Computed values

Sc2Mn3Ir (space group C2/m, no. 12) by r2SCAN -> average QTAIM charge of Sc 1.50 e, average QTAIM charge of Mn -0.24 e, average QTAIM charge of Ir -2.27 e
C9H7BrO2 (space group P1, no. 1) by r²SCAN+rVV10 -> average QTAIM charge of C 0.20 e, average QTAIM charge of H 0.09 e, average QTAIM charge of O -1.20 e, average QTAIM charge of Br -0.07 e
Ca3Zn2Sn (space group Cmmm, no. 65) by r2SCAN -> average QTAIM charge of Ca 1.31 e, average QTAIM charge of Zn -1.17 e, average QTAIM charge of Sn -1.59 e
RbAuNpS3 (space group Cmcm, no. 63) by r²SCAN+rVV10 -> average QTAIM charge of Rb 0.83 e, average QTAIM charge of Au -0.01 e, average QTAIM charge of Np 2.00 e, average QTAIM charge of S -0.94 e